Computed values

Calculations on Co3CrN4 (space group I-42m) with r2SCAN yield a shortest Cr–N bond length of 1.80 Å and a shortest Co–N bond length of 1.88 Å.

With r2SCAN, we obtain for Ni$_{2}$RhSi$_{2}$ (space group C2/m, monoclinic) a shortest Ni–Si bond length of 2.20 Å and a shortest Rh–Si bond length of 2.36 Å.